r2SCAN meta-GGA predicts that VGeSi (P3₂12, trigonal) has a Ge quadrupolar coupling magnitude of 27.1 MHz, a highest nuclear quadrupole resonance frequency of germanium of 4.47 MHz, an EFG tensor eigenvalue Vzz for Si of -2.39 ×10²¹ V/m² and an asymmetry parameter of the electric field gradient at Si of 0.67. r2SCAN meta-GGA gives RuTa₂O₇F (Cmmm, orthorhombic) (evaluated at temperature T = 600 K) an intragrain lattice thermal conductivity along a for a grain size of 100 nm of 4.3 W/mK, a lattice thermal conductivity along the b axis within a single 100 nm grain of 4.6 W/mK and a κL along c in a single 100 nm grain of 8.3 W/mK. r2SCAN+rVV10 predicts that amorphous TiO₂–Nb₂O₅–Al₂O₃ (81 mol% TiO₂, 10.7 mol% Nb₂O₅, 8.3 mol% Al₂O₃) (remark: a learned potential made the glass; this method failed its lab check; its conductivities tend to be low) has a harmonic Allen-Feldman heat conductivity at room temperature of 1.13 W/mK and a thermal diffusivity α at room temperature of 0.442 mm²/s. r2SCAN+SOC predicts that TeO₂F₂ (P4/mmm, tetragonal) has a spin splitting of the valence band of 0.00 meV, a linear spin-splitting coefficient for holes of 0.00 eV Å, a conduction band spin-splitting energy of 0.00 meV and a spin-splitting coefficient αCB of 0.00 eV Å. r2SCAN+SOC gives PbSnS₂ (Amm2, orthorhombic) (remark: doubtful) a harmonic average of the effective mass of holes over crystal directions of 0.212 m₀. r2SCAN+D3(BJ)-ATM gives a (001) slab of Al₂V₂O₇ (C2/c, monoclinic) (14.5 Å thick layer) a largest single-site spin moment (m_max) of 0.935 Bohr magnetons. r2SCAN+rVV10 predicts that Y₂TeSe₂ (Immm, orthorhombic) has an energy above hull (E_hull) of 14 meV atom⁻¹, a crystal binding energy relative to isolated atoms of 5.33 eV/atom, a mass per unit volume of 4.86 g cm⁻³ and an E_form (SOC) of -2.004 eV/atom. r2SCAN with HSE06 band edges predicts that As on Si's site in Cd2GeSiP4 (I-4) has an unpaired-spin count for q = +1 of 0.00, an unpaired-spin count for q = 0 of 1 and an unpaired-spin count for q = -1 of 0.00. r2SCAN meta-GGA gives SrCoNiGe₂ (I4̄m2, tetragonal) a heat of formation of -0.5 eV/atom. r2SCAN+U+rVV10 predicts that Rb4CrBr6 (P4/mnc) has an average Bader volume of Rb of 27.8 Å3, an average Bader volume of Cr of 13.2 Å3 and an average Bader volume of Br of 40.9 Å3. MN15-L predicts that K₂CdSiS₄ (I4̄2m, tetragonal) has an electron effective mass of 0.33 m₀. r2SCAN meta-GGA gives wurtsalt ZnZrN₂ (remark: no self-trapped carrier was found) a stabilization energy due to electron self-trapping of 0.00 eV and an electron self-trapping energy at a metal or metalloid site of 0.00 eV.